DFT results

1. rhombohedral HfTi3N4 (hafnium titanium nitride) (R-3m), V_Hf^0 center, 32-atom cell: DFT (PBE) average nearest-neighbor outward relaxation at the defect site 0.059 Å, largest displacement magnitude among host-lattice atoms 0.085 Å
2. HfZr3CN3 (Pmmm), neutral N-on-C antisite, 32-atom cell: DFT (r2SCAN) average nearest-neighbor outward relaxation at the defect site 0.017 Å, largest displacement magnitude among host-lattice atoms 0.019 Å
3. GaAlPN (Pmm2), neutral Ga-on-P antisite, 32-atom cell: DFT (PBEsol) average nearest-neighbor outward relaxation at the defect site 0.139 Å, largest displacement magnitude among host-lattice atoms 0.337 Å
4. trigonal MgZnO2 (magnesium zinc oxide) (P3m1), V_O^0 center (next to 4 Mg), 32-atom cell: DFT (PBEsol) average nearest-neighbor outward relaxation at the defect site 0.014 Å, largest displacement magnitude among host-lattice atoms 0.037 Å